Computed values

Q: What does r2SCAN give for orthorhombic Ca₅Al₂ in Ibam, #72?
A: The Drude plasma energy ħΩ_p is 1.38 eV, the RMS Fermi velocity is 2.61 ×10⁵ m/s, the ρλ is 78.0 ×10⁻¹⁶ Ω m², the lowest plasma frequency ω_p is 0.95 eV, the maximum plasma frequency is 1.59 eV and the ρλ product along the best axis is 56.8 ×10⁻¹⁶ Ω m².

Task: estimate the r2SCAN result for monoclinic Ca₃Pd₇Sb₄ in C2/m, #12.
Answer: Drude plasma energy ħΩ_p 3.00 eV, RMS Fermi velocity 4.24 ×10⁵ m/s, ρλ 26.5 ×10⁻¹⁶ Ω m², lowest plasma frequency ω_p 1.95 eV, maximum plasma frequency 3.92 eV and ρλ product along the best axis 15.3 ×10⁻¹⁶ Ω m²

Q: What does r2SCAN give for tetragonal YScIr₂ in P4/mmm, #123?
A: The Drude plasma energy ħΩ_p is 5.42 eV, the RMS Fermi velocity is 8.74 ×10⁵ m/s, the ρλ is 15.5 ×10⁻¹⁶ Ω m², the lowest plasma frequency ω_p is 4.69 eV, the maximum plasma frequency is 6.63 eV and the ρλ product along the best axis is 9.80 ×10⁻¹⁶ Ω m².

Task: estimate the r2SCAN result for Hf2RhAu in P4/mmm.
Answer: Drude plasma energy ħΩ_p 5.70 eV, RMS Fermi velocity 5.50 ×10⁵ m/s, ρλ 8.53 ×10⁻¹⁶ Ω m², lowest plasma frequency ω_p 3.89 eV, maximum plasma frequency 6.42 eV and ρλ product along the best axis 6.83 ×10⁻¹⁶ Ω m²

Task: estimate the r2SCAN+rVV10 result for cubic YbPo in Fm3̄m, #225.
Answer: Drude plasma energy ħΩ_p 1.01 eV, RMS Fermi velocity 2.32 ×10⁵ m/s and ρλ 152 ×10⁻¹⁶ Ω m²

Task: estimate the r2SCAN result for hexagonal SrPt₂Zn₃ in P6/mmm, #191.
Answer: Drude plasma energy ħΩ_p 4.80 eV, RMS Fermi velocity 6.83 ×10⁵ m/s, ρλ 15.7 ×10⁻¹⁶ Ω m², lowest plasma frequency ω_p 3.87 eV, maximum plasma frequency 6.26 eV and ρλ product along the best axis 10.3 ×10⁻¹⁶ Ω m²

Task: estimate the r2SCAN result for L21 AgAuZn₂.
Answer: Drude plasma energy ħΩ_p 9.28 eV, RMS Fermi velocity 14.9 ×10⁵ m/s and ρλ 8.54 ×10⁻¹⁶ Ω m²

Q: What does r2SCAN give for Y4NiAl in P21/m?
A: The Drude plasma energy ħΩ_p is 2.08 eV, the RMS Fermi velocity is 2.31 ×10⁵ m/s, the ρλ is 28.6 ×10⁻¹⁶ Ω m², the lowest plasma frequency ω_p is 1.78 eV, the maximum plasma frequency is 2.36 eV and the ρλ product along the best axis is 22.9 ×10⁻¹⁶ Ω m².

Task: estimate the r2SCAN result for tetragonal YZrAs in P4/nmm, #129.
Answer: Drude plasma energy ħΩ_p 3.53 eV, RMS Fermi velocity 4.53 ×10⁵ m/s, ρλ 19.5 ×10⁻¹⁶ Ω m², lowest plasma frequency ω_p 2.19 eV, maximum plasma frequency 4.04 eV and ρλ product along the best axis 15.3 ×10⁻¹⁶ Ω m²

Q: What does r2SCAN give for tetragonal KIr₂As₂ in I4/mmm, #139?
A: The Drude plasma energy ħΩ_p is 3.43 eV, the RMS Fermi velocity is 6.21 ×10⁵ m/s, the ρλ is 26.3 ×10⁻¹⁶ Ω m², the lowest plasma frequency ω_p is 1.68 eV, the maximum plasma frequency is 4.02 eV and the ρλ product along the best axis is 19.1 ×10⁻¹⁶ Ω m².

Task: estimate the r2SCAN result for hexagonal Zr₂Cu₃Zn in P6₃/mmc, #194.
Answer: Drude plasma energy ħΩ_p 3.57 eV, RMS Fermi velocity 3.07 ×10⁵ m/s, ρλ 13.0 ×10⁻¹⁶ Ω m², lowest plasma frequency ω_p 3.51 eV, maximum plasma frequency 3.67 eV and ρλ product along the best axis 12.5 ×10⁻¹⁶ Ω m²

Q: What does r2SCAN give for La2Pd6SnB in R-3m?
A: The Drude plasma energy ħΩ_p is 2.85 eV, the RMS Fermi velocity is 2.92 ×10⁵ m/s, the ρλ is 20.0 ×10⁻¹⁶ Ω m², the lowest plasma frequency ω_p is 2.29 eV, the maximum plasma frequency is 3.73 eV and the ρλ product along the best axis is 11.8 ×10⁻¹⁶ Ω m².